GGA-PBE run on AgBi₃Na₂S₆ [P1̄, triclinic], V_Bi⁰ (site 1 of 2), 24 atoms per supercell (remark: doubtful) finished: total spin magnetic moment of the cell = 0.336 μ_B, largest atomic spin magnetic moment = 0.063 μ_B
revPBE run on CsBrF4 [C2/m], Se substituting for Br (site 2 of 2), 1 in 4 finished: total spin magnetic moment of the cell = 1 μ_B, largest atomic spin magnetic moment = 0.628 μ_B
LDA run on spinel Ga₂O₄Zn [Fd3̄m, cubic], V_Zn⁰, 28 atoms per supercell finished: total spin magnetic moment of the cell = 2 μ_B, largest atomic spin magnetic moment = 0.275 μ_B
GGA-PBE run on Cd₃Se₂Te₂Zn [P3m1, trigonal], Ga_Zn, substituted fraction x = 1/4 (remark: doubtful: the moment doesn't fit the electron count, so bands are partly filled on this k-mesh) finished: total spin magnetic moment of the cell = 0.667 μ_B, largest atomic spin magnetic moment = 0.122 μ_B
revTPSS run on Fe3Co2Ni [P4/mmm], Au substituting for Ni, 1 in 4 (remark: doubtful) finished: total spin magnetic moment of the cell = 49.07 μ_B
GGA-PBE run on ILi₄N [R3̄m, rhombohedral], V_Li⁰ (6-fold site), 24 atoms per supercell (remark: doubtful) finished: total spin magnetic moment of the cell = 1 μ_B
r²SCAN run on Al₃CoCuIr [P4mm, tetragonal], V_Cu⁰, 24 atoms per supercell (remark: doubtful) finished: total spin magnetic moment of the cell = 2.091 μ_B
GGA-PBEsol run on ordered In₀.₅Ga₀.₅N [P4̄m2, tetragonal], Co_Ga, -2% biaxial strain in the (001) plane, 1/8 doping finished: total spin magnetic moment of the cell = 4.074 μ_B, largest atomic spin magnetic moment = 2.583 μ_B
GGA-PBEsol run on Ca₂MnO₈Ti₂ [C2/m, monoclinic], Fᵢ⁰, 26 atoms per supercell finished: total spin magnetic moment of the cell = 5 μ_B, largest atomic spin magnetic moment = 2.105 μ_B
r²SCAN run on ordered SnSe₁.₅S₀.₅, substitutional vanadium impurity at the Sn site (next to 6 Se) in a sheet, substituted fraction x = 1/12 (remark: doubtful) finished: total spin magnetic moment of the cell = 1 μ_B
LDA run on Al3InN4 [P-43m], neutral In vacancy, 32-atom cell finished: total spin magnetic moment of the cell = 3 μ_B, largest atomic spin magnetic moment = 0.624 μ_B
revTPSS run on Se₅Ta₂ [Pbam, orthorhombic], V_Se⁰ (site 1 of 3), 28 atoms per supercell (remark: doubtful) finished: total spin magnetic moment of the cell = 0.403 μ_B, largest atomic spin magnetic moment = 0.058 μ_B